| Compound | Space group | Method | Remark | Result |
|---|---|---|---|---|
| orthorhombic ordered ZrI₂.₅Cl₀.₅ | Amm2, #38 | r2SCAN+rVV10 | - | electron density of states mass 1.3 m_e; effective density of conduction states at 300 K 3.7e+19 per cm³; distance to the next conduction band 0.38 eV; hole mass 0.40 m_e; hole density of states mass 2.6 m_e; effective density of valence states at 300 K 1.1e+20 per cm³ |
| cubic Sr₂YFeO₆ | Fm-3m, #225 | DFT (PBEsol) | not the ground state; without LO-TO splitting | highest zone-center phonon 790 cm⁻¹ |